[DFT (r2SCAN)] ScGa₂AlN₄ in #111: unit cell volume = 94.92 Å³, number of formula units Z = 1
[DFT (PBEsol)] AlBN₂ in #160: unit cell volume (hexagonal axes) = 98.36 Å³, number of formula units Z = 3, volume per atom = 8.196 Å³
[DFT (r2SCAN)] Cs₂NaTaTe₂Se₂ in #5: unit cell volume (16 atoms) = 632.5 Å³, volume per atom = 39.53 Å³
[rigid-ion Morse (force field)] Li₂ZrSiO₅ in #129: unit cell volume (18 atoms) = 196.2 Å³, volume per atom = 10.90 Å³
[DFT (r2SCAN)] WMoNi₄Ir₂ in #123: unit cell volume = 101.4 Å³, number of atoms in the cell = 8, volume per atom = 12.67 Å³
[r²SCAN+rVV10] β-MoNi₄: unit cell volume (Z = 2) = 112.2 Å³, volume per atom = 11.22 Å³
[r²SCAN+rVV10] Mg2CdS3 in P-3m1: unit cell volume (6 atoms) = 110.3 Å³
[r²SCAN+rVV10] Sn(SO₄)F₂ in #14: unit cell volume (Z = 4) = 378.9 Å³, volume per atom = 11.84 Å³
[DFT (PBEsol)] HfRh6Ga in P4/mmm: unit cell volume (8 atoms) = 113.8 Å³, volume per atom = 14.22 Å³
[DFT (r2SCAN)] Ba₁₈Sr₃₅PbO₅₄ in #1: unit cell volume = 1996 Å³, number of formula units Z = 1, volume per atom = 18.48 Å³
[PET-MAD-S 1.6 (machine-learned potential)] Nb₂Si₂CGe₃ in #35: unit cell volume = 279.9 Å³, number of atoms in the cell = 16
[r²SCAN+rVV10] Li₂TlMgSbSe₄ in #186: unit cell volume = 430.7 Å³, number of formula units Z = 2